Calculations on CuNi(CN)4 (No. 63) with r2SCAN+rVV10 yield an electron effective mass parallel to the layers of 6.7 m0, an electron density-of-states effective mass of 14 m0, an electron effective density of states (Nc) at 300 K of 1.3e+21 cm⁻³, a CB1–CB2 separation within the CBM spin channel of 0.00 eV, an effective mass of a hole (m*h) of 6.0 m0 and a m*_DOS,h of 15 m0.
Calculations on C4H7CdN3O6S (No. 2) with r2SCAN+rVV10 yield an electron effective mass parallel to the layers of 11 m0, an electron density-of-states effective mass of 12 m0, an electron effective density of states (Nc) at 300 K of 1.1e+21 cm⁻³, a gap to the next-higher conduction band of 0.03 eV, an effective mass of a hole (m*h) of 3.2 m0 and an in-plane hole effective mass m*h,∥ of 3.5 m0.
With r2SCAN+rVV10, we obtain for C6H18FeHgN4S5Sb2 (No. 2) an electron effective mass parallel to the layers of 41 m0, an electron density-of-states effective mass of 14 m0, an electron effective density of states (Nc) at 300 K of 1.3e+21 cm⁻³, a CB1–CB2 separation within the CBM spin channel of 0.24 eV, a m*_DOS,h of 18 m0 and a Nv at 300 K of 1.9e+21 cm⁻³.
With r2SCAN+rVV10, we obtain for Sr(H2PO2)2 (No. 15) an electron effective mass parallel to the layers of 1.6 m0, an electron density-of-states effective mass of 3.0 m0, an electron effective density of states (Nc) at 300 K of 1.3e+20 cm⁻³, a gap to the next-higher conduction band of 0.00 eV, an effective mass of a hole (m*h) of 3.6 m0 and an in-plane hole effective mass m*h,∥ of 3.5 m0.